Simulation summary

Crystal & Space group & Case & Theory & Mean width of the phonons, as a share of their frequency, at 600 K by the Boltzmann equation in HSE06 [%] & Share of the lattice thermal conductivity that is tunnelling between modes at 600 K by the Boltzmann equation in HSE06 [%] \\
\hline
Cr$_2$O$_5$Si & I4$_1$/amd, tetragonal & temperature: 600 & Boltzmann equation in the hybrid HSE06 & 1.86 & 6.14 \\